Task: estimate the r2SCAN+U result for Co3MnF12 (P-1).
Answer: cell volume 191.2 Å³ and number of formula units Z 1

Q: What does r²SCAN give for Ho5SiSe5 (C2/m)?
A: The cell volume (Z = 2) is 563.6 Å³.